DFT results

With r²SCAN+rVV10, we obtain for triclinic C12H12N10NiO4S2 (P-1) a distance to the convex hull of 210 meV per atom, an atomization energy per atom of 4.88 eV atom⁻¹ and a mass density of 1.80 g/cm³. With r2SCAN meta-GGA, we obtain for monoclinic Eu2BiNbO6 (C2/m) a europium electric field gradient (V_zz) of -12.8 ×10²¹ V/m², a η of the EFG at Eu of 0.78, a Eu quadrupolar coupling magnitude of 279 MHz, a frequency of the uppermost Eu NQR line of 76.7 MHz, a bismuth electric field gradient (V_zz) of -4.03 ×10²¹ V/m² and a η of the EFG at Bi of 0.51. Calculations on orthorhombic ZrTaSi2Te2 (Imma) with HSE06+D3(BJ) yield a cell volume per atom of 20 Å3/atom. Calculations on orthorhombic CaPd2Zn10 (Fmmm) with r2SCAN meta-GGA yield a Ca 3d PDOS at E_F (states/eV/Ca atom) of 0.60, a Pd 4d PDOS at E_F (states/eV/Pd atom) of 0.21 and a Zn 3d PDOS at E_F (states/eV/Zn atom) of 0.008.